| formula | space group | theory | result |
|---|---|---|---|
| CrB-type NbB | Cmcm | DFT-PBE | volume of the unit cell 91.96 Å³; number of formula units Z 4; volume per atom 11.49 Å³ |
| SiSSe | C2/m, monoclinic | r2SCAN+D3(BJ) | unit cell volume 314.9 Å³; number of formula units Z 4; volume per atom 26.24 Å³ |